{"compound": "molybdenum sulfoselenide (MoSeS)", "space_group": "C2/m, No. 12", "system": "isolated sheet, layer number N = 1", "method": "PET-OMAD-S+D3(BJ) (machine-learned potential)", "cleaving energy [J m-2]": 0.86}
{"compound": "benitoite (BaTiSi3O9)", "method": "DFT-r2SCAN", "largest squared coupling factor of the longitudinal thickness mode [%]": 0.0, "largest d_33 over all crystal orientations [pC/N]": 0.1, "highest longitudinal piezoelectric stress constant [C/m²]": 0.01, "maximum effective transverse piezoelectric coefficient e31,f [C/m²]": 0.01, "largest g_33 over all crystal orientations [mV m/N]": 0.9, "maximum energy harvesting figure of merit e31,f²/ε [GPa]": 0.0}
{"compound": "Cs2NiSb2", "space_group": "I4/m, No. 87", "method": "DFT-r2SCAN", "remark": "the magnetic order is undecided", "total magnetic moment per atom [μB/atom]": 0.10}
{"compound": "Sc3In", "space_group": "Fm-3m, No. 225", "method": "DFT-PBE", "enthalpy of formation [eV atom⁻¹]": -0.17}
{"compound": "K2LiOCl", "space_group": "P4/mmm, No. 123", "method": "r²SCAN+rVV10", "density [g/cm³]": 2.19, "E_compound − E_competing phases [meV atom⁻¹]": 72, "E_coh [eV atom⁻¹]": 3.33}
{"compound": "1T-platinum(IV) selenide", "method": "r²SCAN+rVV10", "total magnetic moment per atom [μB/atom]": 0.00}
{"compound": "Al4PSbAs2", "space_group": "Cm, No. 8", "method": "DFT-PBE", "remark": "doubtful", "static dielectric constant ε_0": 12.0}
{"compound": "manganic oxide (Mn2O3)", "space_group": "R-3, No. 148", "system": "double counting: following, kelvin: 600", "method": "PBEsol+DMFT at 600 K, paramagnetic", "remark": "probably too wide", "E_g (DMFT, paramagnetic) [eV]": 2.5, "lab value": "Mn2O3 (ζ, perovskite, P-1): band gap = 0.45 eV (direct)"}
{"compound": "Cs2InPb4", "space_group": "I422, No. 97", "method": "DFT-r2SCAN", "density [g/cm³]": 5.76, "E_compound − E_competing phases [meV atom⁻¹]": 57, "E_coh [eV atom⁻¹]": 2.40}
{"compound": "ThBeSiC2", "space_group": "P3m1", "system": "wavelength: 633, thickness: 10", "method": "DFT-r2SCAN", "chroma": 8, "planar-surface α_s [%]": 48, "T_vis (daylight, 10 nm thick film) [%]": 33, "hyperbolic bandwidth [eV]": 0.53, "absolute reflectance anisotropy between polarizations at 633 nm [points]": 12}
{"compound": "Cs2BaEuCl6", "space_group": "P2_1/c, No. 14", "method": "DFT-PBE", "total magnetic moment per atom [μB/atom]": 0.70}
{"compound": "RbNa2BO3", "space_group": "Pmmn, No. 59", "method": "DFT-HSE06", "calculated energy gap [eV]": 3.31}